Calculated properties

PBEsol run on VGa (space group Cmcm, no. 63) finished: energy of formation = -0.17 eV per atom
r²SCAN run on La2NiZn (space group P2_1/m, no. 11) finished: elastic constant (C11) = 49.7 GPa, elastic constant (C12) = 27.9 GPa, elastic constant (C13) = 33.9 GPa, elastic constant (C22) = 66.0 GPa, elastic constant (C23) = 26.9 GPa, elastic constant (C33) = 50.8 GPa
r²SCAN run on Ga2GeO5 (space group Pnnm), (110) surface, ending in 2 O over half a plane of Ga2Ge2O2 and O finished: surface energy = 0.69 J/m²
BEEF-vdW run on ZrNb3N4 (space group P-6m2) finished: density of states within about 0.4 eV of the Fermi level = 0.272 states/eV per atom
r²SCAN+rVV10 run on AgCu2PdCl6 (space group R-3, no. 148) finished: site moments (Cu) = -0.05 μB, site moments (Pd) = 0.75 μB, site moments (Cl) = 0.04 μB
r²SCAN+U run on Ca2CoWO6 (space group P21/c), (001) surface, ending in half a plane of Ca2O2 over 2 O, from the bulk band edges finished: surface ionization energy = 3.95 eV
HSE06 with spin–orbit coupling run on Ba2PtH6 (space group Cmce, no. 64), conduction electrons finished: Seebeck coefficient at 300 K (doping 1e+18 per cm³) = -530 μV/K, Seebeck coefficient at 300 K (doping 1e+19 per cm³) = -334 μV/K, Seebeck coefficient at 300 K (doping 1e+20 per cm³) = -158 μV/K, Seebeck coefficient at 300 K (doping 1e+21 per cm³) = -54 μV/K
TM run on In4CuO7 (space group C2/m, no. 12) finished: density of states within about 0.4 eV of the Fermi level = 0.085 states/eV per atom
r²SCAN run on Nb3In/GaAs(110) Schottky junction finished: interface energy = 0.50 J/m²
r²SCAN run on BaCu2O2 (space group I4_1/amd, no. 141) finished: rms displacement along one axis (O, 0 K) = 6.4 pm, rms displacement along one axis (O, 300 K) = 12.1 pm, rms displacement along one axis (Cu, 0 K) = 5.2 pm, rms displacement along one axis (Cu, 300 K) = 12.6 pm, rms displacement along one axis (Ba, 0 K) = 4.0 pm, rms displacement along one axis (Ba, 300 K) = 10.5 pm
r²SCAN run on Zn12InGa7 (space group R-3m, no. 166) finished: electrons per atom (filled shells, Ga 4s) = 1.5, band centre from the Fermi level (filled shells, Ga 4s) = -6.05 eV, electrons per atom (filled shells, Ga 4p) = 2.7, band centre from the Fermi level (filled shells, Ga 4p) = -3.95 eV
r²SCAN+rVV10 run on SiO2(100) (I-42d) deposited on BaSnO3(110) (Pm-3m) finished: shortest distance across = 1.63 Å
r²SCAN run on Zn4P6N12Se (space group I-43m, no. 217) finished: static permittivity = 8.2
r²SCAN run on Fe4Co5 (space group I4/mmm, no. 139) finished: unscreened plasma energy of free electrons = 6.94 eV, least unscreened plasma energy over polarisations = 6.83 eV, sunlight absorbed by an opaque piece = 35 %, daylight through a 10 nm film = 27 %, mean interband ε2 from 800 to 2500 nm = 19
HSE06 run on α-quartz silicon dioxide, complex of S substituting for O and K in an interstitial position (remark: S_O–K_i(+2) is lower with its parts further apart; shallow levels aren't counted) finished: highest stable charge = 2 e
r²SCAN run on LiTb5Sn3 (space group P6_3/mcm, no. 193) finished: net moment without 4f moments = 2.96 μB per formula unit, magnetisation without 4f moments = 0.14 T, spin polarisation at Fermi level percent without 4f moments = 30